Simulation summary

According to r2SCAN+rVV10, LiAgCu2Br4 (I-42m) has a volume of 24.3 Å³/atom.